First-principles data

Formula; Symmetry; Functional; Remark; Result
cubic CuSn2S4; Fd-3m; r²SCAN; metallic, and in good metals electrons carry most of the heat; "B/G ratio 3.15; P-wave velocity V_P 4.69 km/s; shear wave velocity 2.22 km/s; average sound speed v_avg 2.49 km/s; θ_Debye 268 K; lower limit of lattice thermal conductivity 0.66 W/m·K"
Hf–Zr–Ti–Al–O glass (10.4 at.% Hf, 8.7 at.% Zr, 8 at.% Ti, 7.6 at.% Al and 65.4 at.% O); -; r2SCAN+rVV10; a learned potential made the glass; "high-frequency relative permittivity (ε_∞) 4.35; zero-frequency dielectric constant 19.5"
tetragonal Ru2RhAl3; P4/mmm; PET-OMat-S (machine-learned potential); without LO-TO splitting; maximum zone-center phonon frequency (no LO-TO splitting) 346 1/cm
rhombohedral BiPTe3; R3m; r2SCAN+rVV10; doubtful: it includes the strain energy of another functional's geometry; heat of formation 0.02 eV atom⁻¹